Calculated properties

## baddeleyite-type hafnium oxide, Mg at the Hf position complexed with Mg at the Hf position (MgHf–MgHf)
HSE06 hybrid DFT results
remark: Mg_Hf–Mg_Hf(-4) may not be converged
E_bind (positive if bound) for Mg_Hf⁻² + Mg_Hf⁻² → (Mg_Hf-Mg_Hf)⁻⁴: -0.71 eV